compound, space group, theory, result
Y₄Pt₃Ag, #6, r²SCAN, states at Fermi level with spin-orbit coupling 0.56 per eV per atom
Ba₃Au₃Zn₂, #63, r²SCAN, states at Fermi level with spin-orbit coupling 0.61 per eV per atom
Y₄Ir₂Zn, #166, r²SCAN, states at Fermi level with spin-orbit coupling 0.66 per eV per atom; cohesive energy with spin-orbit coupling 5.06 eV/atom
Ta10Nb, C2/m, r²SCAN, states at Fermi level with spin-orbit coupling 1.27 per eV per atom; cohesive energy with spin-orbit coupling 7.41 eV/atom
Ta₂FeGa₃, #194, r²SCAN, states at Fermi level with spin-orbit coupling 0.29 per eV per atom
Sc₄AuZn₃, #123, r²SCAN, states at Fermi level with spin-orbit coupling 0.69 per eV per atom
NdAgSn, P63mc, r²SCAN, states at Fermi level with spin-orbit coupling 0.13 per eV per atom
La₂PtZn, #38, r²SCAN, states at Fermi level with spin-orbit coupling 0.79 per eV per atom; cohesive energy with spin-orbit coupling 4.35 eV/atom
PtRhO₄, #65, r²SCAN, states at Fermi level with spin-orbit coupling 0.40 per eV per atom; cohesive energy with spin-orbit coupling 4.42 eV/atom
Sc₅Ni₂PtIn₂, #127, r²SCAN, states at Fermi level with spin-orbit coupling 0.65 per eV per atom
Mo₂Ir₃B₅, #44, r²SCAN, states at Fermi level with spin-orbit coupling 0.32 per eV per atom
Ba₃YSn₂O₉, #164, r²SCAN, states at Fermi level with spin-orbit coupling 0.40 per eV per atom
Pd₂CuSb, #225, r²SCAN, states at Fermi level with spin-orbit coupling 0.52 per eV per atom
Sc₅Sb₄Se, #71, r²SCAN, states at Fermi level with spin-orbit coupling 0.27 per eV per atom
Sc₃Ni₄Sn₂Si₂, #71, r²SCAN, states at Fermi level with spin-orbit coupling 0.44 per eV per atom
Pu₃Sb, #221, r2SCAN+rVV10, states at Fermi level with spin-orbit coupling 1.58 per eV per atom
TaRhGe, #187, r²SCAN, states at Fermi level with spin-orbit coupling 0.23 per eV per atom
SnGe2Te3, Immm, r2SCAN+rVV10, states at Fermi level with spin-orbit coupling 0.004 per eV per atom
Heusler ScPt₂Al, -, r²SCAN, states at Fermi level with spin-orbit coupling 0.42 per eV per atom; cohesive energy with spin-orbit coupling 5.62 eV/atom
La₂Pt₄SbAs₃, #115, r²SCAN, states at Fermi level with spin-orbit coupling 0.30 per eV per atom
Mo₅Pt₃, #65, r²SCAN, states at Fermi level with spin-orbit coupling 0.67 per eV per atom
PdAu₄, #12, r²SCAN, states at Fermi level with spin-orbit coupling 0.29 per eV per atom
Y₂Ir₃Sn₅, #36, r²SCAN, states at Fermi level with spin-orbit coupling 0.40 per eV per atom
SrCu₅Au₇, #44, r²SCAN, states at Fermi level with spin-orbit coupling 0.26 per eV per atom
HfMn₃P₂, #12, r²SCAN, states at Fermi level with spin-orbit coupling 0.42 per eV per atom; cohesive energy with spin-orbit coupling 4.47 eV/atom
LaRhPdSnSb, #129, r²SCAN, states at Fermi level with spin-orbit coupling 0.45 per eV per atom
SrAg₆Sn₆, #71, r²SCAN, states at Fermi level with spin-orbit coupling 0.32 per eV per atom
ScWRu₂, #123, r²SCAN, states at Fermi level with spin-orbit coupling 0.75 per eV per atom; cohesive energy with spin-orbit coupling 6.23 eV/atom
MgHfCu₂, #225, r²SCAN, states at Fermi level with spin-orbit coupling 0.42 per eV per atom; cohesive energy with spin-orbit coupling 4.03 eV/atom
Sc₄Rh₂Ir, #166, r²SCAN, states at Fermi level with spin-orbit coupling 0.58 per eV per atom; cohesive energy with spin-orbit coupling 5.60 eV/atom
VWCr₁₄, #65, r²SCAN, states at Fermi level with spin-orbit coupling 0.22 per eV per atom; cohesive energy with spin-orbit coupling 3.78 eV/atom
Pa₂PuO₆, #164, r²SCAN, states at Fermi level with spin-orbit coupling 0.42 per eV per atom